DFT results

HSE06 predicts that NiSi2(111)/Si(111) interface (type B) with Pd substituted for Ni (1.95×10¹⁴ per cm²) (remark: another sort of site lies lower; an idealized interface; the same calculation in r2SCAN failed its lab check) has an electron Schottky barrier height of 0.83 eV and a Schottky barrier height for holes of 0.32 eV. r²SCAN+rVV10 with HSE06 band edges predicts that Nb(110) on LiGaO2(010) (β-NaFeO2 structure) has an electron injection barrier of 0.83 eV. r²SCAN with HSE06 band edges predicts that ReO3 on CdSe(0001) (remark: this method failed its lab check) has an electron injection barrier of 0.41 eV and a hole injection barrier of 1.00 eV. r²SCAN+rVV10 with HSE06 band edges gives the hexagonal YGa2(10-11)/perovskite CaSnO3(001) interface (remark: this method failed a lab check: a barrier's change between two metals on one substrate) an electron injection barrier of 0.185 eV and a hole injection barrier of 4.02 eV. r²SCAN+rVV10 with HSE06 band edges gives the hcp Tl(0001)/cubic BaS(100) interface (remark: this method failed a lab check: a barrier's change between two metals on one substrate) an electron injection barrier of 0.76 eV and a hole injection barrier of 2.31 eV. r²SCAN+rVV10 with HSE06 band edges predicts that the C15 YNi2(111)/tetragonal BaO2(110) interface (remark: this method failed a lab check: a barrier's change between two metals on one substrate) has an electron injection barrier of 0.47 eV and a hole injection barrier of 3.39 eV. r²SCAN with hybrid band edges predicts that the amorphous Zr0.6Si0.4O1.71N0.19/4H-SiC interface (remark: a learned potential made the glass; this method failed a lab check: barrier for electrons) has a conduction-edge offset (Zr0.6Si0.4O1.71N0.19 relative to 4H-SiC) of 0.963 eV. r²SCAN with hybrid band edges gives the amorphous Be0.7Si0.3O1.3/GaN interface (remark: a learned potential made the glass; this method failed a lab check: barrier for electrons) a conduction-edge offset (Be0.7Si0.3O1.3 relative to GaN) of 3.74 eV. r²SCAN+rVV10 with HSE06 band edges gives the fcc Au(100)/tetragonal Ba2PbO4(001) interface (remark: this method failed a lab check: a barrier's change between two metals on one substrate) an electron injection barrier of 0.215 eV and a hole injection barrier of 2.19 eV. r²SCAN+rVV10 with HSE06 band edges predicts that the fcc Ag(100)/hexagonal AlN(10-10) interface (remark: this method failed a lab check: a barrier's change between two metals on one substrate) has an electron injection barrier of 3.18 eV and a hole injection barrier of 2.47 eV. r²SCAN+rVV10 with HSE06 band edges gives Ti(0001) on KBr(110) (rock salt structure) an electron injection barrier of 0.93 eV. r²SCAN+rVV10 with HSE06 band edges gives the orthorhombic CuTe(001)/orthorhombic GeAsSe(001) interface (remark: this method failed a lab check: a barrier's change between two metals on one substrate) an electron injection barrier of 1.04 eV and a hole injection barrier of 1.24 eV. r²SCAN+rVV10 with HSE06 band edges gives the anti-ThCr2Si2-type La2BiO2(103)/cubic GaAs(110) interface (remark: this method failed a lab check: a barrier's change between two metals on one substrate) an electron injection barrier of 0.786 eV and a hole injection barrier of 0.520 eV. r²SCAN+rVV10 with HSE06 band edges gives the Rh(001)–ZnF2(110) interface an electron injection barrier of 2.18 eV. r²SCAN+rVV10 with HSE06 band edges gives the cubic VN(100)/orthorhombic AgCuS(010) interface (remark: this method failed a lab check: a barrier's change between two metals on one substrate) an electron injection barrier of 0.28 eV and a hole injection barrier of 0.85 eV. r²SCAN+rVV10 with HSE06 band edges gives the Fe(110)–Hf-ended SrHfO3(101) interface an electron injection barrier of 2.48 eV. r²SCAN with HSE06 band edges gives C49-TiSi2 on a Si(001) substrate, with Pt segregation (remark: this method failed its lab check) an electron injection barrier of 0.95 eV and a hole injection barrier of 0.17 eV. r²SCAN with HSE06 band edges gives VCoSi on a SiGe(001) substrate (remark: this method failed its lab check) an electron injection barrier of 0.71 eV and a hole injection barrier of 0.33 eV. r²SCAN+rVV10 with HSE06 band edges gives the monoclinic Sr2Ru3O10(10-1)/rhombohedral NaInS2(10-14) interface (remark: this method failed a lab check: a barrier's change between two metals on one substrate) an electron injection barrier of 1.77 eV and a hole injection barrier of 1.03 eV. r²SCAN with HSE06 band edges predicts that LaIr2 on an InGaP2(110) substrate (remark: this method failed its lab check) has an electron injection barrier of 0.59 eV and a hole injection barrier of 1.15 eV. r²SCAN with HSE06 band edges gives NiSi2 on CdZnTe2(110) (remark: this method failed a lab check: a barrier's change between two contacts on one III–V crystal; this method failed a lab check: a barrier's change between two nitrides or other such compounds on Si or Ge) an electron injection barrier of 0.75 eV and a hole injection barrier of 0.73 eV. r²SCAN with HSE06 band edges predicts that ScAg on Si(111) (remark: this method failed its lab check) has an electron injection barrier of 0.20 eV and a hole injection barrier of 0.91 eV. r²SCAN+rVV10 with HSE06 band edges predicts that P-6m2 WN(10-10) on Imma MgB7(010) (remark: this method failed a lab check: a barrier's change between two metals on one substrate) has an electron injection barrier of 0.933 eV and a hole injection barrier of 1.22 eV. r²SCAN with HSE06 band edges gives NiGa on a SiGe(001) substrate (remark: this method failed its lab check) an electron injection barrier of 0.70 eV and a hole injection barrier of 0.34 eV.